Calculated properties

DFT (r2SCAN) run on NiRu3Y2 (R-3m, No. 166) finished: unit cell volume (hexagonal axes) = 305.8 Å³, number of formula units Z = 3
PET-MAD-S 1.6 (machine-learned potential) run on AlSnCu (Fmmm, No. 69) finished: cell volume (24 atoms) = 419.3 Å³
DFT (r2SCAN) run on PdLuAs (P-62m, No. 189) finished: unit cell volume = 165.4 Å³, number of atoms in the cell = 9, volume per atom = 18.38 Å³
r2SCAN+rVV10 run on C12H10CuN12 (P-1, No. 2) finished: cell volume (35 atoms) = 359.8 Å³
r2SCAN+rVV10 run on NaScS2O8 (P3, No. 143) finished: unit cell volume = 175.0 Å³, number of atoms in the cell = 12, volume per atom = 14.58 Å³
DFT-PBE run on Ba2GdSbO6 (Fm-3m) finished: volume of the conventional unit cell (Z = 4) = 628.4 Å³
DFT (r2SCAN) run on PdNi2Ti3Ge3 (Amm2, No. 38) finished: unit cell volume = 257.6 Å³, number of atoms in the cell = 18
DFT-PBEsol run on fcc Ca finished: cell volume V (4 atoms) = 162.4 Å³
SevenNet-0 (machine-learned potential) run on PbHfSr2O6 (Amm2, No. 38) finished: cell volume V = 300.2 Å³, number of atoms in the cell = 20
DFT-PBEsol run on Ir3PdGe2 (P-6m2, No. 187) finished: unit cell volume (6 atoms) = 85.72 Å³, volume per atom = 14.29 Å³
HSE06+D3(BJ) run on ZrVS3Se (Cm, No. 8) finished: cell volume (Z = 2) = 237.9 Å³
hybrid DFT (HSE06) run on Cd3PbTa4O14 (R-3m) finished: unit-cell volume (hexagonal axes) = 863.9 Å³, number of formula units Z = 3
DFT (r2SCAN) run on OsMo5Nb6 (Immm, No. 71) finished: unit cell volume (Z = 2) = 397.2 Å³
PET-OMAD-S (machine-learned potential) run on ZrTa4C5 (Immm) finished: unit cell volume (Z = 2) = 224.6 Å³
DFT (r2SCAN) run on BaCa2AlO4F (I4/mcm) finished: unit-cell volume (36 atoms) = 482.8 Å³
DFT-PBE run on CdSb (Pbca, No. 61) finished: unit cell volume (16 atoms) = 486.5 Å³
DFT-PBEsol run on AlB4P5 (Cm, No. 8) finished: unit cell volume = 261.4 Å³, number of formula units Z = 2
DFT-PBEsol run on A15 V3Sn (Pm-3n) finished: conventional cell volume = 117.7 Å³, number of formula units Z = 2, volume per atom = 14.71 Å³
r2SCAN+rVV10 run on RuPo2 (Pnnm) finished: conventional cell volume (Z = 2) = 153.6 Å³
mBEEF run on LaCuO (P4/nmm) finished: cell volume V = 120.0 Å³, number of formula units Z = 2
hybrid DFT (HSE06) run on CaAl3Au4 (P4/mmm) finished: unit cell volume = 143.5 Å³, number of atoms in the cell = 8
DFT-PBEsol run on Zn2Cd5Se3Te4 (R3m, No. 160) finished: unit-cell volume (hexagonal axes, Z = 3) = 1251 Å³, volume per atom = 29.78 Å³
DFT (r2SCAN) run on Ca9Ge3N2 (P-3m1) finished: cell volume (Z = 1) = 333.8 Å³
DFT (r2SCAN) run on BaAg3Au (I4mm) finished: unit cell volume (Z = 2) = 245.4 Å³
DFT (r2SCAN) run on AlRbF4 (Pmmn, No. 59) finished: volume of the conventional unit cell (Z = 4) = 327.1 Å³
DFT (LDA) run on ZnCdBr2I2 (Pmm2, No. 25) finished: volume of the conventional unit cell = 187.5 Å³, number of formula units Z = 1
DFT (r2SCAN) run on Ru2Fr3O8 (R-3m, No. 166) finished: unit cell volume (hexagonal axes, 39 atoms) = 869.3 Å³
PET-OMat-S (machine-learned potential) run on Sc4Y2P2As3Sb (Cm, No. 8) finished: cell volume = 533.9 Å³, number of formula units Z = 2
DFT-PBE run on MgZn3Bi2S (P4/mmm) finished: volume of the conventional unit cell = 187.2 Å³, number of formula units Z = 1, volume per atom = 26.74 Å³
DFT (r2SCAN) run on Sc2AsSe (R3m) finished: unit cell volume (hexagonal axes, Z = 3) = 249.2 Å³
DFT-PBEsol run on SrCa5Se6 (C2/m) finished: unit-cell volume = 624.3 Å³, number of atoms in the cell = 24
DFT (r2SCAN) run on CsBa2SnS4Cl (P21/c) finished: volume of the conventional unit cell = 1133 Å³, number of formula units Z = 4, volume per atom = 31.47 Å³